SSn5Te4 in R-3m, no. 166 by GGA-PBEsol → formation energy -0.31 eV per atom
Ge3Se in Cmcm, no. 63 by optB88-vdW (remark: doubtful: it includes the strain energy of another functional's geometry) → formation energy 0.20 eV per atom
Br9CdCs3Cu2 in P-3m1, no. 164 by r2SCAN+U+rVV10 → electrons per atom (filled shells, Cs 5p) 6.0, band centre from the Fermi level (filled shells, Cs 5p) -6.72 eV, electrons per atom (filled shells, Cu 3d) 9.6, band centre from the Fermi level (filled shells, Cu 3d) -2.84 eV, electrons per atom (filled shells, Cd 4d) 10, band centre from the Fermi level (filled shells, Cd 4d) -7.89 eV
RbCdBr3 in Pnma, electrons by r2SCAN + spin-orbit coupling → Seebeck coefficient at 600 K (doping 1e+18 per cm³) -452 μV/K, Seebeck coefficient at 600 K (doping 1e+19 per cm³) -258 μV/K, Seebeck coefficient at 600 K (doping 1e+20 per cm³) -96 μV/K
Fe12Ge6K in P-62m, no. 189 by r²SCAN → net magnetic moment 1.61 μB per atom
silver metaphosphate in P21/c, no. 14 by r²SCAN → electron density of states mass 0.51 m_e, effective density of conduction states at 300 K 9.2e+18 per cm³, distance to the next conduction band 0.92 eV, hole mass 9.6 m_e, hole density of states mass 9.4 m_e, effective density of valence states at 300 K 7.3e+20 per cm³
IrRu3 in Pm-3m, no. 221 by GGA-PBEsol → volume 13.5 Å³ per atom
La4Mg3Ge in P4/mmm by r²SCAN → bulk modulus 39 GPa
Cu6GePd2 in C2/m, no. 12 by r²SCAN → electrons per atom (filled shells, Pd 4d) 9.4, band centre from the Fermi level (filled shells, Pd 4d) -3.07 eV, electrons per atom (filled shells, Cu 3d) 9.8, band centre from the Fermi level (filled shells, Cu 3d) -2.99 eV, electrons per atom (filled shells, Ge 4s) 1.5, band centre from the Fermi level (filled shells, Ge 4s) -9.32 eV
AgCr2MgO8 in C2/m, no. 12 by r²SCAN → field gradient Vzz (Cr) 0.81 ×10²¹ V/m², field gradient's asymmetry (Cr) 0.15, quadrupole coupling size (Cr) 2.93 MHz, highest NQR line (Cr) 1.47 MHz
Ag4Ge4Y3 in Immm, no. 71 by r2SCAN+rVV10 → density 7.52 g/cm³, energy above competing phases 10 meV/atom, cohesive energy 4.41 eV/atom, states at Fermi level 0.21 per eV per atom
AsBePSi(011) surface in I212121, no. 24, top layer half a layer of As, then Be by r²SCAN → outer atoms move out from slab middle (As) -0.13 Å